First-principles data

## Cu3Au-type InZr3
r²SCAN+rVV10 results
volume of the unit cell: 88.24 Å³
number of formula units Z: 1
volume per atom: 22.06 Å³

## AlTiSe3 [P21/m]
r²SCAN+rVV10 results
conventional cell volume (Z = 8): 872.8 Å³
volume per atom: 21.82 Å³

## Zr24CaNa9N36 [P2]
r²SCAN results
cell volume V (70 atoms): 933.8 Å³

## TaIrO4 [P-421m]
r²SCAN results
volume of the conventional unit cell: 135.8 Å³
number of atoms in the cell: 12

## CuAu2Sc3 [P4/mmm]
PET-OMat-S (machine-learned potential) results
conventional cell volume: 113.2 Å³
number of formula units Z: 1

## AlGa3As3Sb [Amm2]
GGA-PBEsol results
volume of the unit cell (16 atoms): 386.6 Å³

## Al2In8P6SbAs3 [Pm]
PET-MAD-S 1.6 (machine-learned potential) results
conventional cell volume (20 atoms): 524.7 Å³

## In2GeSiO7 [Cm]
r²SCAN+D3(BJ)-ATM results
unit-cell volume (Z = 2): 272.4 Å³

## ordered Cd0.5Zn0.5S [R3m]
PET-OMAD-S (machine-learned potential) results
conventional cell volume (hexagonal axes, 12 atoms): 262.7 Å³

## ordered Ta0.5Nb1.5S5 [P1]
PET-OMAD-S (machine-learned potential) results
unit cell volume (14 atoms): 285.0 Å³

## AlIn3Sb2As2 [P3m1]
PBE0 results
volume of the conventional unit cell: 240.9 Å³
number of formula units Z: 1
volume per atom: 30.11 Å³

## Nb2Se8I [I422]
GGA-PBE results
cell volume (Z = 4): 1245 Å³

## PtTiSi [Pnma]
r²SCAN results
unit cell volume: 177.3 Å³
number of atoms in the cell: 12

## CdSnS2 [P4mm]
vdW-DF-cx results
unit cell volume: 93.42 Å³
number of atoms in the cell: 4

## Bi13Sc26La [Amm2]
r²SCAN+rVV10 results
volume of the unit cell (80 atoms): 1994 Å³

## CuPSe [Pmn21]
HSEsol results
cell volume V: 103.0 Å³
number of formula units Z: 2